DFT results

compound	space group	functional	electronic permittivity in HSE06
Cs<sub>9</sub>Mo<sub>6</sub>Re<sub>5</sub>O<sub>40</sub>	No. 1	HSE06, on the structure from r2SCAN	2.65
Au2O(SeO3)2	Pba2	HSE06, on the structure from r2SCAN	4.72
K2ZnF4	I4/mmm	HSE06, on the structure from r2SCAN	2.03
RbC<sub>2</sub>O<sub>2</sub>	No. 12	HSE06, on the structure from r2SCAN	2.57
Ba<sub>2</sub>ScSbO<sub>6</sub>	No. 225	HSE06, on the structure from r2SCAN	3.99
calcite-type InBO3	R-3c	HSE06, on the structure from r2SCAN	3.30
Cs<sub>2</sub>MgSiO<sub>4</sub>	No. 82	HSE06, on the structure from r2SCAN	2.88
LiAu3Te2	R-3m	HSE06, on the structure from r2SCAN+rVV10	7.90